Computed values

ZnSc2Ga2O7 (space group R3m); r²SCAN; mass density: 5.05 g/cm³; energy relative to competing phases: 44 meV atom⁻¹; cohesion energy: 5.66 eV per atom
MoSiC2 (space group R3m); r²SCAN; cell volume per atom: 11.6 Å³ per atom
MgO: MgO with 1 C, 2 O, 1 Ti and 1 H added, and 1 Mg removed, in charge state +1, structure 0f9ae7; PBEsol; energy change from the start: 0.43 eV
ReZn (space group P-6m2); GGA-PBEsol; mass density: 14.65 g/cm³; DOS(EF): 0.50 per eV per atom